Calculated properties

According to r²SCAN, tetragonal MoNi9Ge2 in P4/mmm has an EFG tensor eigenvalue V_zz for Mo of 5.65 ×10²¹ V/m², an asymmetry parameter of the electric field gradient at Mo of 0.00, a magnitude of C_Q(Mo) of 3.01 MHz, a position of the highest-frequency peak in the molybdenum NQR spectrum of 0.902 MHz, an EFG tensor eigenvalue V_zz for Ge of 0.85 ×10²¹ V/m² and an asymmetry parameter of the electric field gradient at Ge of 0.00. According to r2SCAN+U, CaFeSi4O10 in P4/ncc has an EFG tensor eigenvalue V_zz for Ca of 0.72 ×10²¹ V/m², an asymmetry parameter of the electric field gradient at Ca of 0.00, a magnitude of C_Q(Ca) of 0.714 MHz, a position of the highest-frequency peak in the calcium NQR spectrum of 0.153 MHz, an EFG tensor eigenvalue V_zz for Fe of 0.27 ×10²¹ V/m² and an asymmetry parameter of the electric field gradient at Fe of 0.00. According to r2SCAN+rVV10, ZrSe2Br2 in P-1 has an EFG tensor eigenvalue V_zz for Zr of 1.72 ×10²¹ V/m², an asymmetry parameter of the electric field gradient at Zr of 0.95, a magnitude of C_Q(Zr) of 7.31 MHz and a position of the highest-frequency peak in the zirconium NQR spectrum of 1.95 MHz. According to r²SCAN, tetragonal NbRh5Zn4 in P4/mmm has an EFG tensor eigenvalue V_zz for Nb of 5.11 ×10²¹ V/m², an asymmetry parameter of the electric field gradient at Nb of 0.00, a magnitude of C_Q(Nb) of 39.5 MHz and a position of the highest-frequency peak in the niobium NQR spectrum of 6.59 MHz. According to r²SCAN, monoclinic AgAu3Al in P2_1/c has an EFG tensor eigenvalue V_zz for Ag of -2.60 ×10²¹ V/m², an EFG tensor eigenvalue V_zz for Al of 1.73 ×10²¹ V/m², an asymmetry parameter of the electric field gradient at Al of 0.93, a magnitude of C_Q(Al) of 6.12 MHz and a position of the highest-frequency peak in the aluminum NQR spectrum of 1.64 MHz. According to r²SCAN, CaPd2Sn in Pmmn has an EFG tensor eigenvalue V_zz for Ca of -2.51 ×10²¹ V/m², an asymmetry parameter of the electric field gradient at Ca of 0.23, a magnitude of C_Q(Ca) of 2.48 MHz, a position of the highest-frequency peak in the calcium NQR spectrum of 0.529 MHz, an EFG tensor eigenvalue V_zz for Pd of 8.37 ×10²¹ V/m² and an asymmetry parameter of the electric field gradient at Pd of 0.13. At the r²SCAN level, monoclinic La2Y3S4 in C2/m shows an EFG tensor eigenvalue V_zz for La of -2.10 ×10²¹ V/m², an asymmetry parameter of the electric field gradient at La of 0.63, a magnitude of C_Q(La) of 10.5 MHz and a position of the highest-frequency peak in the lanthanum NQR spectrum of 2.14 MHz. According to r2SCAN+rVV10, CaPS4 in P-1 has an EFG tensor eigenvalue V_zz for Ca of 1.70 ×10²¹ V/m², an asymmetry parameter of the electric field gradient at Ca of 0.84, a magnitude of C_Q(Ca) of 1.68 MHz, a position of the highest-frequency peak in the calcium NQR spectrum of 0.332 MHz, an EFG tensor eigenvalue V_zz for P of 4.98 ×10²¹ V/m² and an asymmetry parameter of the electric field gradient at P of 0.38. According to r2SCAN+rVV10, orthorhombic KAuNpTe3 in Cmcm has an EFG tensor eigenvalue V_zz for K of -0.122 ×10²¹ V/m², an asymmetry parameter of the electric field gradient at K of 0.41, a magnitude of C_Q(K) of 0.178 MHz and a position of the highest-frequency peak in the potassium NQR spectrum of 0.091 MHz. At the r²SCAN level, tetragonal Rh2MnSb in I4/mmm shows an EFG tensor eigenvalue V_zz for Sb of -4.00 ×10²¹ V/m², an asymmetry parameter of the electric field gradient at Sb of 0.00, a magnitude of C_Q(Sb) of 52.5 MHz and a position of the highest-frequency peak in the antimony NQR spectrum of 15.8 MHz. At the r2SCAN+rVV10 level, tetragonal Cs2PaBr5Cl in I4mm shows an EFG tensor eigenvalue V_zz for Cs of 0.92 ×10²¹ V/m², an asymmetry parameter of the electric field gradient at Cs of 0.09, a magnitude of C_Q(Cs) of 0.076 MHz, a position of the highest-frequency peak in the cesium NQR spectrum of 0.016 MHz, an EFG tensor eigenvalue V_zz for Cl of 0.93 ×10²¹ V/m² and an asymmetry parameter of the electric field gradient at Cl of 0.00. According to r2SCAN+rVV10, cubic Cs4CaCd3Cl12 in Im-3m has an EFG tensor eigenvalue V_zz for Cs of 0.85 ×10²¹ V/m², an asymmetry parameter of the electric field gradient at Cs of 0.00, a magnitude of C_Q(Cs) of 0.071 MHz, a position of the highest-frequency peak in the cesium NQR spectrum of 0.015 MHz, an EFG tensor eigenvalue V_zz for Ca of 0.00 ×10²¹ V/m² and an EFG tensor eigenvalue V_zz for Cd of -1.99 ×10²¹ V/m². At the r2SCAN+rVV10 level, rhombohedral YbPb2P2 in R-3m shows an EFG tensor eigenvalue V_zz for Pb of -11.5 ×10²¹ V/m², an asymmetry parameter of the electric field gradient at Pb of 0.00, an EFG tensor eigenvalue V_zz for P of -1.11 ×10²¹ V/m² and an asymmetry parameter of the electric field gradient at P of 0.00. According to r2SCAN+rVV10, La3RuTe in Pnma has an EFG tensor eigenvalue V_zz for Ru of 15.1 ×10²¹ V/m², an asymmetry parameter of the electric field gradient at Ru of 0.06, a magnitude of C_Q(Ru) of 168 MHz, a position of the highest-frequency peak in the ruthenium NQR spectrum of 50.4 MHz, an EFG tensor eigenvalue V_zz for Te of -1.60 ×10²¹ V/m² and an asymmetry parameter of the electric field gradient at Te of 0.73. According to r²SCAN, orthorhombic Gd2YMg3Rh2Cu in Amm2 has an EFG tensor eigenvalue V_zz for Gd of 6.17 ×10²¹ V/m², an asymmetry parameter of the electric field gradient at Gd of 0.71, a magnitude of C_Q(Gd) of 190 MHz, a position of the highest-frequency peak in the gadolinium NQR spectrum of 102 MHz, an EFG tensor eigenvalue V_zz for Y of 3.92 ×10²¹ V/m² and an asymmetry parameter of the electric field gradient at Y of 0.71. At the r²SCAN level, orthorhombic ordered Hf0.75Ti0.25C in Cmmm shows an EFG tensor eigenvalue V_zz for Ti of -0.43 ×10²¹ V/m², an asymmetry parameter of the electric field gradient at Ti of 0.86, a magnitude of C_Q(Ti) of 2.59 MHz and a position of the highest-frequency peak in the titanium NQR spectrum of 0.510 MHz.